DFT results

[DFT-PBE] Hf4Fe7Ge6 (Im-3m) (remark: other calculations of this phase find no net moment): magnetic moment = 4.79 μB per formula unit
[r²SCAN+rVV10] ClSc (R-3m, rhombohedral) (remark: the magnetic order is undecided): magnetic moment per formula unit = 0.85 μB
[r²SCAN+rVV10] VW7 (Im-3m, cubic): net moment per formula unit = 0.00 μB
[LAK] pyrite-type NiS2 (remark: in its own antiferromagnetic order): magnetic moment = 0.00 μB per formula unit
[DFT-r2SCAN] Ti3Fe8Al (P3m1): net moment = 14.12 μB per formula unit
[DFT-r2SCAN] double perovskite Ba2MnMoO6 (Fm-3m) (remark: other calculations of this phase find no net moment): net moment per formula unit = 5.0 μB
[optB86b-vdW] BeIr2 (R-3m, rhombohedral): magnetic moment per formula unit = 0.00 μB
[DFT-HSE06] Ra4ZrTi2SnO12 (R-3m): net magnetic moment = 0.00 μB per formula unit
[DFT-r2SCAN] Os3Si2Th (P6/mmm, hexagonal): net magnetic moment = 0.00 μB per formula unit
[PBE+U] F5Mn2NiO2 (P-1, triclinic) (remark: another spin order may be lower): total magnetic moment per formula unit = 9.0 μB
[PBE+U] beta-B4FeO7: magnetic moment per formula unit = 0.00 μB
[r²SCAN+rVV10] Cs2In2Sb2As (P21/c): net magnetic moment = 0.00 μB per formula unit
[DFT-r2SCAN] CPbTa2 (P6_3/mmc, hexagonal): magnetic moment = 0.00 μB/formula unit
[r²SCAN+rVV10] BaCd2P2 (P-3m1, trigonal): magnetic moment = 0.00 μB per formula unit
[DFT-PBEsol] Co3Fe (C2/m): net moment per formula unit = 7.25 μB
[DFT-r2SCAN] Al6In17O36Sc (P1, triclinic): magnetic moment per formula unit = 0.00 μB
[DFT-r2SCAN] Fe4Ir15Mo (P4/mmm, tetragonal): net moment = 0.00 μB per formula unit
[DFT-PBE] K3BiO4 (I-42m): total spin moment = 0.00 μB/formula unit
[revTPSS] Cu2MnAl Heusler alloy (Fm-3m): magnetic moment = 3.53 μB per formula unit
[DFT-r2SCAN] LaSn (Cmmm): magnetic moment = 0.00 μB/formula unit
[DFT-r2SCAN] B3LaO6 (P6_3, hexagonal): total magnetic moment per formula unit = 0.00 μB
[DFT-HSE06] BaF6Ti (R-3m, rhombohedral): net moment per formula unit = 0.00 μB
[DFT-r2SCAN] H6VZr2 (I4/mmm, tetragonal): magnetic moment per formula unit = 2.05 μB
[DFT-r2SCAN] FeGaGe (Fddd, orthorhombic): net magnetic moment = 1.94 μB/formula unit